{"compound": "2D heterostructure ZrNI/WSi₂N₄", "method": "r²SCAN+rVV10", "interfacial binding energy (E_b) [meV/Å²]": 17.9, "vertical distance between the layers [angstrom]": 3.50, "interfacial dipole [eV]": 0.0760}